DFT results

Formula; Symmetry; Theory; Relative contribution of polar optical phonons to electron scattering in the pure crystal at 900 K [%]; Thermoelectric power factor (PF) anisotropy ratio, best/worst axis, with electron doping optimised for the best axis (AMSET, T = 900 K); AMSET power factor at 900 K and optimal electron doping along the most favourable axis [μW/(cm K²)]; Electrical conductivity at an electron concentration of 10¹⁹ cm⁻³ and 900 K (AMSET) [S/cm]; Electron drift mobility μ computed using AMSET at a carrier density of 10¹⁹ cm⁻³ and 900 K [cm2/V·s]
SrW2O6; C2/m, No. 12; AMSET without the carriers' screening of phonons (r2SCAN's bands fitted to HSE06's, with spin-orbit coupling); 94; 12.5; 3.7; 0.00; 0.0